LiNb$_2$Se$_4$ (space group Pnnm) | r²SCAN | net magnetic moment 0.00 μB/formula unit
NaMnAs (space group P4/nmm) | r²SCAN | total spin moment 0.00 μB per formula unit
Y5Pb3 (space group P63/mcm) | r2SCAN+rVV10 | net magnetic moment 0.3 μB per formula unit
CsSrYBr$_6$ (space group Pc) | r2SCAN+rVV10 | magnetic moment 0.00 μB/formula unit
TlBi$_8$Ga$_{14}$IrO$_{36}$ (space group P2) | r2SCANh | total magnetic moment 0.00 μB per formula unit
HfPdCo (space group I4mm) | r²SCAN (remark: another spin order may be lower) | total spin moment 1.23 μB per formula unit
Sc$_2$ZrRu$_3$ (space group Cmmm) | r²SCAN | magnetic moment 0.00 μB per formula unit
Zn$_4$Be$_3$Si$_3$O$_{12}$ (space group P$\bar{4}$3n) | r²SCAN | magnetic moment 0.00 μB/formula unit
Ti$_4$Al$_3$Bi (space group P4/nmm) | r2SCAN+rVV10 | total magnetic moment 0.00 μB per formula unit
RhSn (space group P6$_3$/mmc) | PBEsol | net moment 0.00 μB/formula unit
CsGaP2 (space group Cmme) | r²SCAN | net moment per formula unit 0.00 μB
SrMg$_4$SiSb$_2$ (space group R$\bar{3}$m) | r²SCAN | total magnetic moment per formula unit 0.00 μB
B2 CoFe (space group Pm-3m) | PBEsol (remark: doubtful: the cells may differ in a second way, such as a distortion that only some of them made, so their differences needn't come from the stated change) | total spin moment 4.51 μB/formula unit
Ba$_2$RuFeO$_6$ (space group I4/mmm) | HSE06 (remark: other calculations of this phase find no net moment) | magnetic moment per formula unit 8.00 μB
Pr$_3$O$_3$I$_2$Cl (space group C2/m) | PBE (remark: 4f moments left out) | total moment μ$_{tot}$ 0.00 μB per formula unit
VSnS$_3$Se (space group Pm) | r2SCAN+D3(BJ) (remark: another spin order may be lower) | total magnetic moment 0.99 μB per formula unit
AlV$_4$S$_8$ (space group R3m) | r²SCAN (remark: the magnetic order is undecided) | magnetic moment 1.00 μB per formula unit
VTe$_4$ (space group C2/c) | rVV10 | total magnetic moment 0.29 μB per formula unit
BaSnP$_2$S$_6$ (space group P2$_1$) | r2SCAN+rVV10 | magnetic moment 0.00 μB per formula unit
BaSr2FeO5 (space group Immm) | HSE06 | magnetic moment 4.00 μB/formula unit
Ga$_4$Cr$_5$Se$_{12}$ (space group P2/m) | r2SCAN+rVV10 (remark: the magnetic order is undecided) | total moment μ$_{tot}$ 17.88 μB per formula unit
Na$_2$GeOSe$_2$ (space group Cmc2$_1$) | r2SCANh | net magnetic moment 0.00 μB/formula unit
ZnGa$_2$SiAs$_4$ (space group P$\bar{4}$2m) | r2SCAN+rVV10 | magnetic moment per formula unit 0.00 μB
La$_3$Al$_2$N$_3$ (space group I4/mmm) | r²SCAN | total magnetic moment 0.00 μB/formula unit
Ce2NBr (space group P63/mmc) | r²SCAN | total spin moment 0.00 μB per formula unit
CrWN$_2$ (space group P$\bar{6}$m2) | PBEsol (remark: another spin order may be lower) | magnetic moment per formula unit 0.52 μB
Cs$_2$BiTaO$_6$ (space group Fm$\bar{3}$m) | r²SCAN | net moment per formula unit 0.00 μB
α-MnAs (space group P63/mmc) | PBEsol | net moment 2.89 μB/formula unit
VCrFe$_5$ (space group I4mm) | PBEsol (remark: another spin order may be lower) | total magnetic moment per formula unit 9.48 Bohr magnetons
YTh$_3$ (space group Pm$\bar{3}$m) | r²SCAN | total spin moment 0.00 μB/formula unit
TaCoMo (space group P3m1) | PBE (remark: another spin order may be lower) | magnetic moment 2.04 μB/formula unit
Fe$_2$PtPd (space group Pmmm) | PW91 (remark: another spin order may be lower) | net magnetic moment 6.46 μB/formula unit